{"formula": "orthorhombic Ba2O7Pu2", "sg": "#74", "xc": "r2SCAN+U", "5p-projected electron count per Ba site in the occupied bands": 5.9, "occupied Ba 5p band center relative to the valence band maximum [eV]": -11.16, "6d-projected electron count per Pu site in the occupied bands": 1.6, "occupied Pu 6d band center relative to the valence band maximum [eV]": -3.37, "5f-projected electron count per Pu site in the occupied bands": 4.6, "occupied Pu 5f band center relative to the valence band maximum [eV]": -1.88}
{"formula": "tetragonal CrMoNb2", "sg": "#123", "xc": "r2SCAN meta-GGA", "4d-projected electron count per Nb site in the occupied bands": 4.2, "mean energy of the filled niobium 4d states measured from the Fermi level [eV]": -2.12, "4d-projected electron count per Mo site in the occupied bands": 5.3, "mean energy of the filled molybdenum 4d states measured from the Fermi level [eV]": -2.05, "3d-projected electron count per Cr site in the occupied bands": 5.1, "mean energy of the filled chromium 3d states measured from the Fermi level [eV]": -1.61}
{"formula": "NbRhAs", "sg": "Pnma", "xc": "r2SCAN meta-GGA", "4p-projected electron count per As site in the occupied bands": 3.5, "mean energy of the filled arsenic 4p states measured from the Fermi level [eV]": -5.48}
{"formula": "monoclinic RbTe2Ti", "sg": "#15", "xc": "r2SCAN+rVV10", "4p-projected electron count per Rb site in the occupied bands": 6.0, "occupied Rb 4p band center relative to the valence band maximum [eV]": -11.60, "3d-projected electron count per Ti site in the occupied bands": 2.8, "occupied Ti 3d band center relative to the valence band maximum [eV]": -1.51, "5s-projected electron count per Te site in the occupied bands": 1.8, "occupied Te 5s band center relative to the valence band maximum [eV]": -10.61}
{"formula": "hexagonal CuHf3Rh2Zn3", "sg": "#189", "xc": "r2SCAN meta-GGA", "5d-projected electron count per Hf site in the occupied bands": 3.2, "mean energy of the filled hafnium 5d states measured from the Fermi level [eV]": -2.55, "4d-projected electron count per Rh site in the occupied bands": 8.4, "mean energy of the filled rhodium 4d states measured from the Fermi level [eV]": -3.19, "3d-projected electron count per Cu site in the occupied bands": 9.7, "mean energy of the filled copper 3d states measured from the Fermi level [eV]": -3.36}
{"formula": "orthorhombic Cu2Ni2Ti", "sg": "#71", "xc": "r2SCAN meta-GGA", "3d-projected electron count per Ti site in the occupied bands": 2.9, "mean energy of the filled titanium 3d states measured from the Fermi level [eV]": -2.50, "3d-projected electron count per Ni site in the occupied bands": 8.9, "mean energy of the filled nickel 3d states measured from the Fermi level [eV]": -2.04, "3d-projected electron count per Cu site in the occupied bands": 9.8, "mean energy of the filled copper 3d states measured from the Fermi level [eV]": -2.93}
{"formula": "monoclinic BaCr3La3O12Ti", "sg": "#13", "xc": "r2SCAN+U", "5p-projected electron count per Ba site in the occupied bands": 5.8, "occupied Ba 5p band center relative to the valence band maximum [eV]": -11.08, "5d-projected electron count per La site in the occupied bands": 1.1, "occupied La 5d band center relative to the valence band maximum [eV]": -3.55, "4f-projected electron count per La site in the occupied bands": 0.2, "occupied La 4f band center relative to the valence band maximum [eV]": -2.57}
{"formula": "orthorhombic CaF7PbRb", "sg": "#63", "xc": "r2SCAN meta-GGA", "2p-projected electron count per F site in the occupied bands": 5.6, "occupied F 2p band center relative to the valence band maximum [eV]": -1.35}
{"formula": "monoclinic GeMn5Pd6", "sg": "#12", "xc": "r2SCAN meta-GGA", "4p-projected electron count per Ge site in the occupied bands": 3.1, "mean energy of the filled germanium 4p states measured from the Fermi level [eV]": -4.04}
{"formula": "orthorhombic Al2GaLa", "sg": "#38", "xc": "r2SCAN meta-GGA", "5d-projected electron count per La site in the occupied bands": 2.4, "mean energy of the filled lanthanum 5d states measured from the Fermi level [eV]": -1.89, "4f-projected electron count per La site in the occupied bands": 0.1, "mean energy of the filled lanthanum 4f states measured from the Fermi level [eV]": -1.29, "4s-projected electron count per Ga site in the occupied bands": 1.1, "mean energy of the filled gallium 4s states measured from the Fermi level [eV]": -5.95}
{"formula": "trigonal CrH8Mg2Sr", "sg": "#164", "xc": "r2SCAN meta-GGA", "3d-projected electron count per Cr site in the occupied bands": 5.5, "mean energy of the filled chromium 3d states measured from the Fermi level [eV]": -2.67, "1s-projected electron count per H site in the occupied bands": 1.5, "mean energy of the filled hydrogen 1s states measured from the Fermi level [eV]": -4.46}
{"formula": "Ti3TaCo2", "sg": "P4/mmm", "xc": "r2SCAN meta-GGA", "3d-projected electron count per Ti site in the occupied bands": 2.9, "mean energy of the filled titanium 3d states measured from the Fermi level [eV]": -2.03, "5d-projected electron count per Ta site in the occupied bands": 4.2, "mean energy of the filled tantalum 5d states measured from the Fermi level [eV]": -1.88, "3d-projected electron count per Co site in the occupied bands": 7.8, "mean energy of the filled cobalt 3d states measured from the Fermi level [eV]": -2.59}
{"formula": "orthorhombic CuPd5Y2", "sg": "#55", "xc": "r2SCAN meta-GGA", "4d-projected electron count per Y site in the occupied bands": 2.0, "mean energy of the filled yttrium 4d states measured from the Fermi level [eV]": -3.05, "4d-projected electron count per Pd site in the occupied bands": 9.3, "mean energy of the filled palladium 4d states measured from the Fermi level [eV]": -3.04, "3d-projected electron count per Cu site in the occupied bands": 9.7, "mean energy of the filled copper 3d states measured from the Fermi level [eV]": -2.61}
{"formula": "trigonal Cd2F9MgRb3", "sg": "#164", "xc": "r2SCAN meta-GGA", "4p-projected electron count per Rb site in the occupied bands": 6.0, "occupied Rb 4p band center relative to the valence band maximum [eV]": -7.44, "4d-projected electron count per Cd site in the occupied bands": 9.9, "occupied Cd 4d band center relative to the valence band maximum [eV]": -4.84, "2p-projected electron count per F site in the occupied bands": 5.8, "occupied F 2p band center relative to the valence band maximum [eV]": -1.56}
{"formula": "monoclinic Pb2Sn3SrTe6", "sg": "#12", "xc": "r2SCAN+rVV10", "5s-projected electron count per Te site in the occupied bands": 1.8, "occupied Te 5s band center relative to the valence band maximum [eV]": -11.02, "5p-projected electron count per Te site in the occupied bands": 4.5, "occupied Te 5p band center relative to the valence band maximum [eV]": -2.35}
{"formula": "rhombohedral InRhSrZn", "sg": "#160", "xc": "r2SCAN meta-GGA", "4d-projected electron count per Rh site in the occupied bands": 8.8, "mean energy of the filled rhodium 4d states measured from the Fermi level [eV]": -1.94, "3d-projected electron count per Zn site in the occupied bands": 10, "mean energy of the filled zinc 3d states measured from the Fermi level [eV]": -7.27, "5s-projected electron count per In site in the occupied bands": 1.5, "mean energy of the filled indium 5s states measured from the Fermi level [eV]": -5.50}
{"formula": "KBiHg2F8", "sg": "Pmmm", "xc": "r2SCAN meta-GGA", "5d-projected electron count per Hg site in the occupied bands": 9.9, "occupied Hg 5d band center relative to the valence band maximum [eV]": -3.77, "2p-projected electron count per F site in the occupied bands": 5.7, "occupied F 2p band center relative to the valence band maximum [eV]": -2.33}
{"formula": "LaHfSb", "sg": "I4/mmm", "xc": "r2SCAN+rVV10", "5d-projected electron count per La site in the occupied bands": 2.3, "mean energy of the filled lanthanum 5d states measured from the Fermi level [eV]": -1.89, "4f-projected electron count per La site in the occupied bands": 0.1, "mean energy of the filled lanthanum 4f states measured from the Fermi level [eV]": -1.64, "5d-projected electron count per Hf site in the occupied bands": 3.1, "mean energy of the filled hafnium 5d states measured from the Fermi level [eV]": -1.55}
{"formula": "cubic CoCrTaTi", "sg": "#216", "xc": "r2SCAN meta-GGA", "3d-projected electron count per Ti site in the occupied bands": 2.9, "mean energy of the filled titanium 3d states measured from the Fermi level [eV]": -1.96, "5d-projected electron count per Ta site in the occupied bands": 4.1, "mean energy of the filled tantalum 5d states measured from the Fermi level [eV]": -2.49, "3d-projected electron count per Cr site in the occupied bands": 5.4, "mean energy of the filled chromium 3d states measured from the Fermi level [eV]": -1.34}
{"formula": "tetragonal Ba2PdRh3Sn4", "sg": "#115", "xc": "r2SCAN meta-GGA", "5s-projected electron count per Sn site in the occupied bands": 1.5, "mean energy of the filled tin 5s states measured from the Fermi level [eV]": -7.54, "5p-projected electron count per Sn site in the occupied bands": 2.8, "mean energy of the filled tin 5p states measured from the Fermi level [eV]": -2.76}
{"formula": "ScRuCuIn", "sg": "Pmmm", "xc": "r2SCAN meta-GGA", "3d-projected electron count per Sc site in the occupied bands": 1.8, "mean energy of the filled scandium 3d states measured from the Fermi level [eV]": -2.48, "4d-projected electron count per Ru site in the occupied bands": 7.6, "mean energy of the filled ruthenium 4d states measured from the Fermi level [eV]": -2.21, "3d-projected electron count per Cu site in the occupied bands": 9.7, "mean energy of the filled copper 3d states measured from the Fermi level [eV]": -3.49}
{"formula": "monoclinic CaO3Rh", "sg": "#11", "xc": "r2SCAN meta-GGA", "4d-projected electron count per Rh site in the occupied bands": 7.0, "mean energy of the filled rhodium 4d states measured from the Fermi level [eV]": -3.45, "2p-projected electron count per O site in the occupied bands": 5.0, "mean energy of the filled oxygen 2p states measured from the Fermi level [eV]": -3.69}
{"formula": "K2PdBrCl3", "sg": "Amm2", "xc": "r2SCAN+rVV10", "3p-projected electron count per K site in the occupied bands": 6.0, "occupied K 3p band center relative to the valence band maximum [eV]": -12.16, "4d-projected electron count per Pd site in the occupied bands": 8.8, "occupied Pd 4d band center relative to the valence band maximum [eV]": -1.57, "4p-projected electron count per Br site in the occupied bands": 5.5, "occupied Br 4p band center relative to the valence band maximum [eV]": -1.77}
{"formula": "tetragonal F6FeLi2", "sg": "#136", "xc": "r2SCAN+U", "3d-projected electron count per Fe site in the occupied bands": 5.4, "occupied Fe 3d band center relative to the valence band maximum [eV]": -5.74, "2p-projected electron count per F site in the occupied bands": 5.6, "occupied F 2p band center relative to the valence band maximum [eV]": -2.49}